Calculated properties

crystal & symmetry & theory & result \\
\hline
FeCo5Ga2 & I4/mmm & PBEsol & magnetic moment per formula unit 9.07 μB \\
ZnO & P63 & HSE06 & total spin moment 0.00 μB per formula unit \\